| compound | method | energy of the first peak relative to the first inflection point [eV] |
|---|---|---|
| triclinic nickel metavanadate | r²SCAN | 1.7 |